Computed values

Calculations on Y4Sb3Se (space group No. 25) with mBEEF yield a unit-cell volume of 234.9 Å³ and a number of atoms in the cell of 8.
Calculations on hcp Co (space group No. 194) with SevenNet-l3i5 (machine-learned potential) yield a volume of the conventional unit cell of 21.62 Å³ and a number of atoms in the cell of 2.
With PBEsol+D3, we obtain for Ga3P2Sb (space group No. 44) a cell volume V (Z = 2) of 271.4 Å³ and a volume per atom of 22.62 Å³.
With r²SCAN, we obtain for Cr2Ge (space group No. 129) a conventional cell volume of 90.72 Å³ and a number of formula units Z of 2.
With MS2, we obtain for zinc-blende Sn0.5Ge0.5 a unit cell volume (8 atoms) of 227.4 Å³.
With AM05, we obtain for LiCu3Si2 (space group No. 164) a unit-cell volume of 168.2 Å³ and a number of formula units Z of 2.
With r²SCAN, we obtain for In2Ga5AlN8 (space group No. 156) a unit cell volume of 196.1 Å³ and a number of formula units Z of 1.
With r²SCAN, we obtain for thiospinel CuCo2S4 a unit cell volume of 837.8 Å³, a number of formula units Z of 8 and a volume per atom of 14.96 Å³.
Calculations on Eu(PF6)Cl (space group P4/nmm) with r2SCAN+rVV10 yield a unit cell volume of 254.2 Å³, a number of formula units Z of 2 and a volume per atom of 14.12 Å³.
Calculations on CoPt3 (space group R-3m) with r²SCAN yield a volume of the unit cell (hexagonal axes, Z = 3) of 173.2 Å³.
With rev-vdW-DF2, we obtain for AlB2-type HfB2 a unit-cell volume of 29.59 Å³, a number of formula units Z of 1 and a volume per atom of 9.863 Å³.
Calculations on La3Ir7Rh2 (space group R-3m) with r2SCAN+rVV10 yield a cell volume (hexagonal axes, 36 atoms) of 654.5 Å³.